According to r2SCAN, RhPdZn<sub>2</sub> [P4/mmm] has a unit cell volume of 54.28 Å³, a number of formula units Z of 1 and a volume per atom of 13.57 Å³.
At the GFN1-xTB (tight binding) level, HfZr3Se8 [P1] shows a cell volume V of 284.5 Å³ and a number of atoms in the cell of 12.
At the PBEsol level, beta-niobium hemicarbide [P-31m] shows a volume of the unit cell (Z = 3) of 123.7 Å³ and a volume per atom of 13.75 Å³.
At the r2SCAN+rVV10 level, Mg<sub>2</sub>ZnBeTe<sub>4</sub> [Pm] shows a volume of the unit cell (Z = 1) of 217.4 Å³.
At the r2SCAN level, TiTa<sub>2</sub>Nb<sub>4</sub> [C2/m] shows a unit-cell volume of 250.3 Å³ and a number of formula units Z of 2.
At the rigid-ion Morse (force field) level, SrZn<sub>2</sub>O<sub>3</sub> [Immm] shows a conventional cell volume of 144.9 Å³ and a number of atoms in the cell of 12.
According to r2SCAN, CoBe3 [Pmmn] has a unit cell volume (8 atoms) of 65.60 Å³ and a volume per atom of 8.200 Å³.
At the PET-MAD-S 1.6 (machine-learned potential) level, NbTiN2 [P3m1] shows a unit cell volume of 49.96 Å³ and a number of formula units Z of 1.
At the r2SCAN+D3(BJ)-ATM level, Pt3O8 [R-3] shows a unit cell volume (hexagonal axes) of 348.1 Å³, a number of atoms in the cell of 33 and a volume per atom of 10.55 Å³.
At the PBEsol level, Zn<sub>3</sub>PAs [Cmme] shows a unit-cell volume of 375.8 Å³ and a number of formula units Z of 4.
According to r2SCAN, SrMnHf<sub>2</sub>N<sub>4</sub> [Cmcm] has a unit cell volume of 417.9 Å³, a number of formula units Z of 4 and a volume per atom of 13.06 Å³.
At the TM level, NaScSe<sub>2</sub> [P6<sub>3</sub>/mmc] shows a unit cell volume of 182.0 Å³ and a number of formula units Z of 2.
According to PBEsol, Cs2HfTiBr6 [P-3m1] has a volume of the conventional unit cell of 306.8 Å³ and a number of formula units Z of 1.
According to mBEEF, CdTiAl<sub>2</sub> [P4/mmm] has a volume of the unit cell (4 atoms) of 66.47 Å³ and a volume per atom of 16.62 Å³.
At the r2SCAN level, KAuC<sub>2</sub> [C2/m] shows a volume of the unit cell of 187.8 Å³, a number of formula units Z of 2 and a volume per atom of 23.47 Å³.
At the r2SCAN level, Ge5SSe3Te [R3m] shows a unit cell volume (hexagonal axes, 30 atoms) of 721.6 Å³.
At the PBEsol level, Nb<sub>4</sub>B<sub>2</sub>SnS [P-6m2] shows a volume of the conventional unit cell (Z = 1) of 119.5 Å³ and a volume per atom of 14.94 Å³.
According to MACE-MPA-0 (machine-learned potential), Ba<sub>3</sub>Sr<sub>3</sub>As<sub>4</sub>P<sub>2</sub> [P-62m] has a volume of the conventional unit cell (12 atoms) of 394.5 Å³.
According to r2SCAN, PbSiO<sub>4</sub> [P3<sub>1</sub>21] has a cell volume V of 259.7 Å³ and a number of atoms in the cell of 18.
At the r2SCAN+rVV10 level, CoMn<sub>2</sub>S<sub>3</sub> [Cm] shows a conventional cell volume of 238.7 Å³, a number of formula units Z of 2 and a volume per atom of 19.89 Å³.
At the r2SCAN level, Ca<sub>2</sub>EuVO<sub>6</sub> [R-3] shows a volume of the conventional unit cell (hexagonal axes, 30 atoms) of 383.4 Å³.
According to r2SCAN, Cu<sub>3</sub>Zr<sub>2</sub>F<sub>17</sub> [R-3m] has a unit cell volume (hexagonal axes) of 942.5 Å³ and a number of atoms in the cell of 66.
According to OFR2, Cd2ZnHgTe4 [Pm] has a unit cell volume of 261.1 Å³, a number of formula units Z of 1 and a volume per atom of 32.63 Å³.
According to r2SCAN, Mn3Co [Immm] has a unit-cell volume (Z = 2) of 110.0 Å³.
At the r2SCAN level, Y2Mo3O12 [Pbcn] shows a cell volume V of 1159 Å³ and a number of formula units Z of 4.
According to PET-OMAD-S (machine-learned potential), Pt<sub>6</sub>GaAs [P4/mmm] has a conventional cell volume (8 atoms) of 120.2 Å³.
According to OFR2, L21 MnFe2Ga [Fm-3m] (remark: not the ground state) has a conventional cell volume (16 atoms) of 176.6 Å³ and a volume per atom of 11.04 Å³.
At the r2SCAN+SOC level, Hf<sub>2</sub>Ti<sub>4</sub>CN<sub>3</sub> [C2] shows a cell volume V (20 atoms) of 250.2 Å³.
According to PET-MAD-S 1.6 (machine-learned potential), RaCaScBiO<sub>6</sub> [F-43m] has a unit cell volume (Z = 4) of 577.2 Å³.
At the PBEsol level, Mg<sub>6</sub>ZnCd<sub>3</sub> [Cm] (remark: doubtful: it relaxed to a cell whose proportions differ from the given one's by over 8%) shows a cell volume of 427.4 Å³, a number of formula units Z of 2 and a volume per atom of 21.37 Å³.
According to r2SCAN+U, Li2FeSnO4 [C2/c] has a volume of the unit cell (Z = 4) of 327.0 Å³.
According to PET-MAD-S 1.6 (machine-learned potential), ZrTi<sub>2</sub>MoGe<sub>2</sub> [P4mm] has a volume of the conventional unit cell (6 atoms) of 100.0 Å³ and a volume per atom of 16.67 Å³.